Calculated properties

Q: What does r2SCAN give for BaThV2O8 (P-3m1, trigonal)?
A: The electron effective mass for density of states calculations is 3.9 m_e, the conduction band effective density of states Nc at room temperature is 1.9e+20 cm^-3, the energy of the next conduction band above the lowest one is 0.00 eV, the effective mass of holes is 3.1 m_e, the hole density-of-states effective mass is 5.6 m_e and the effective density of states in the valence band at room temperature is 3.4e+20 cm^-3.

Q: What does AM05 give for Cr8Ru (I4/mmm, tetragonal)?
A: The N(E) within ~0.4 eV of EF is 1.028 states/eV per atom.

Task: estimate the r2SCAN result for CoTi5N6 (C2/m).
Answer: resistivity × MFP, worst axis 67.8 ×10⁻¹⁶ Ω m²

Task: estimate the r2SCAN result for Y4AuZn (P4/mmm, tetragonal).
Answer: N(E) within ~0.2 eV of EF 1.292 states/eV per atom

Q: What does r²SCAN+rVV10 give for C6H6F4N2O3 (P2_1, monoclinic)?
A: The per-atom electron population of the occupied N(2p) states is 3.6, the occupied N 2p band centre relative to the VBM is -6.11 eV, the per-atom electron population of the occupied F(2p) states is 5.3 and the occupied F 2p band centre relative to the VBM is -5.91 eV.

Task: estimate the v2-sregTM result for MoNi9Sb2 (P4/mmm).
Answer: N(E) within ~0.4 eV of EF 0.954 states/eV per atom

Task: estimate the r2SCAN result for cristobalite-like BPO4 (remark: with a line 85% as strong at 925 cm⁻¹).
Answer: frequency of the most intense IR-active phonon from 770 to 1250 cm⁻¹ 1078 cm^-1

Q: What does r2SCAN give for TiV3Ga2C2 (P3m1, trigonal)?
A: The superconducting transition temperature for μ* = 0.10 is 0.00 K and the superconducting transition temperature for μ* = 0.16 is 0.00 K.

Task: estimate the r²SCAN+SOC result for electron transport in BaTi(PO4)2 (C2/m, monoclinic).
Answer: peak τ-scaled power factor σS²/τ at room temperature 17 ×10¹⁰ W/(m K² s), peak τ-scaled power factor σS²/τ at 600 K 20 ×10¹⁰ W/(m K² s) and peak τ-scaled power factor σS²/τ at 900 K 20 ×10¹⁰ W/(m K² s)

Task: estimate the r2SCAN result for Sc6PdCu5 (Cmmm, orthorhombic).
Answer: atomic volume 17.1 A^3/atom

Q: What does r2SCAN give for FeNi12Al3 (P4/mmm, tetragonal)?
A: The net spin moment is 0.50 μB/atom.

Q: What does r2SCAN give for La2Pd3InAl4 (P-4m2, tetragonal)?
A: The atomic volume is 20.6 A^3/atom.

Q: What does r2SCAN give for Y2Ir4AlSn3 (P-4m2)?
A: The C11 is 157 GPa, the C12 is 140 GPa, the C13 is 132 GPa, the C33 is 205 GPa and the C66 is 46.3 GPa.

Q: What does r2SCAN give for Tc2P3 (C2/m, monoclinic)?
A: The C46 is -16.7 GPa.

Task: estimate the r2SCAN result for Li6Zr6HCl18 (P1, triclinic).
Answer: me* 24.00 m_e

Task: estimate the r²SCAN+rVV10 result for amorphous Mg0.5Si0.5O0.75N0.5 (remark: a learned potential made the glass).
Answer: ⟨Z*⟩ of Mg 2.03 e, ⟨Z*⟩ of N -2.22 e, ⟨Z*⟩ of O -1.89 e and ⟨Z*⟩ of Si 3.01 e

Q: What does r²SCAN with HSE06 band edges give for an indium vacancy defect (VIn) in InAlN2 (Pmc2_1, orthorhombic) (in equilibrium with the competing phases the host would decompose into)?
A: The formation energy at the VBM for charge state +3 is 3.89 eV, the formation energy at the VBM for charge state +2 is 4.75 eV, the formation energy at the VBM for charge state 0 is 5.99 eV, the formation energy at the VBM for charge state -1 is 7.43 eV, the formation energy at the VBM for charge state -2 is 9.33 eV and the formation energy at the VBM for charge state -3 is 11.85 eV.

Task: estimate the r2SCAN result for Ni4Si (I4/m, tetragonal).
Answer: N(EF) 0.88 per eV per atom

Task: estimate the r2SCAN result for Mn2FePtNi8 (Cm, monoclinic) ((100)-plane biaxial strain: -0.8%).
Answer: net spin moment 1.36 μB/atom

Q: What does r²SCAN+rVV10 give for BaHfN2 (001) (P4/nmm, tetragonal)?
A: The surface energy σ is 0.73 J m⁻².

Q: What does r2SCAN give for SrHg2F8 (I422, tetragonal)?
A: The net spin moment is 0.00 μB/atom.

Task: estimate the r2SCAN result for BaCaLa2 (P4mm, tetragonal).
Answer: atomic volume 44.9 A^3/atom

Q: What does r2SCAN give for Y3RuGa3Sn2 (P-62m, hexagonal)?
A: The mean Bader atomic volume of yttrium is 16.6 Å3, the mean Bader atomic volume of ruthenium is 23.1 Å3, the mean Bader atomic volume of gallium is 19.5 Å3 and the mean Bader atomic volume of tin is 33.1 Å3.

Q: What does r²SCAN with HSE06 band edges give for a sodium vacancy defect (VNa) in KNaLaNbO5 (P4/nmm, tetragonal)?
A: The emission FWHM at room temperature for electron capture in charge state 0 is 0.79 eV.